Simulation summary

MgAlGaSnAs4 (I-4) was studied in PET-MAD-S 1.6 (machine-learned potential), where its volume per atom equals 25.2 Å³/atom.
Within r2SCAN meta-GGA, Pd6AuZn5 (Immm) is found to have a D(EF) of 0.21 per eV per atom.